First-principles data

With r2SCAN+rVV10, we obtain for melt-quenched amorphous As17Sb13Se70 (remark: a learned potential made the glass) a density of 4.70 g/cm³. Calculations on CsRb3Mg2Sn2 (Pm) with r²SCAN yield a nearest neighbours (Mg–Sn) of 2.78 Å, a nearest neighbours (Rb–Sn) of 3.93 Å, a nearest neighbours (Cs–Rb) of 3.95 Å and a nearest neighbours (Rb–Rb) of 3.96 Å.